Simulation summary

When Mg2TeO5 (C2/c) is calculated with DFT (r2SCAN), the maximum phonon wavenumber is 842 cm-1, the frequency of the uppermost LO branch as q → 0 is 842 cm-1, the average phonon frequency is 411 cm-1, the Debye temperature from the first moment of the phonon density of states is 788 K, the largest frequency gap in the phonon band structure is 0 cm-1 and the ZPVE is 76.4 meV per atom. We ran DFT (r2SCAN) on ZnRuZr6 (I4/mmm) and found that its partial DOS of Zr 4d states at EF per eV and Zr atom is 0.73, its partial DOS of Ru 4d states at EF per eV and Ru atom is 0.38 and its partial DOS of Zn 3d states at EF per eV and Zn atom is 0.012. We ran r2SCAN+U on V4O13P2 (P1) and found that its theoretical bandgap energy is 1.16 eV. We ran DFT (r2SCAN) on CoMnCrSi (F-43m) and found that its bare conduction-electron plasma energy Ep is 1.75 eV, its first (lowest) plasmon energy is 20.11 eV, its solar absorptance of an opaque sample is 52 %, its T_lum (film thickness 10 nm) is 22 % and its mean interband ε″ (800–2500 nm) is 15.